Calculated properties

Ba2FeLuO6 in Fm-3m | r²SCAN-L (remark: not the ground state) | cell volume V (Z = 4) 538.9 Å³
SrZn5 in F-43m | DFT-PBEsol | cell volume V (24 atoms) 437.8 Å³
CuRh5 in P4/mmm | r²SCAN+SOC | cell volume V (Z = 1) 80.47 Å³
ClCsF2 in R-3m | DFT-HSE06 | cell volume V (hexagonal axes, 12 atoms) 279.0 Å³ | volume per atom 23.25 Å³
N3NbTa2 in Imm2 | MACE-MPA-0 (machine-learned potential) | cell volume V (Z = 4) 272.5 Å³
B2 AlTi | TPSS | cell volume V (Z = 1) 31.72 Å³ | volume per atom 15.86 Å³
F4GeO2Sn in P-1 | r²SCAN+rVV10 | cell volume V (16 atoms) 188.5 Å³ | volume per atom 11.78 Å³
Ca2Ge2Pb in P4/mbm | DFT-r2SCAN | cell volume V (Z = 2) 255.2 Å³ | volume per atom 25.52 Å³
SrPd in Cmcm | r²SCAN+D3(BJ) | cell volume V (8 atoms) 211.4 Å³
WSbOF9 in P4/n | r²SCAN+rVV10 | cell volume V 317.0 Å³ | number of formula units Z 2 | volume per atom 13.21 Å³
hcp Sn in P63/mmc | DFT-r2SCAN | cell volume V 54.09 Å³ | number of atoms in the cell 2
AlFe2Zr in Pmma | DFT-r2SCAN | cell volume V (Z = 2) 123.6 Å³